Calculated properties

DFT (PBEsol) run on Hf6GeAs2 in P-62m, #189, 50% unlike-species pairs, P-62m ordering finished: volume = 19 Å³/atom
DFT (r2SCAN) run on AlAs3O9 in Cc, #9 finished: largest Pockels coefficient = 1.23 pm/V, largest n3r = 6.37 pm/V, largest n3r over the permittivity along the field = 0.97 pm/V
DFT (LDA) run on Ba2LiAg3Ge4 in P-4m2, #115 (remark: doubtful: it includes the strain energy of another functional's geometry) finished: energy of formation = -0.3 eV/atom
r²SCAN+D3(BJ)-ATM run on Bi2InS4Cl in C2/m finished: mean electronic relative permittivity = 8.343, long-wavelength refractive index (mean over directions) = 2.889